DFT results

When InSnO2 (R-3m) is calculated with r2SCAN, the calculated band gap with SOC is 0.00 eV.